Calculated properties

Q: What does r2SCAN+rVV10 give for C17H16Cl2FePdS2 (P-1)?
A: The theoretical VBM–CBM gap is 1.63 eV.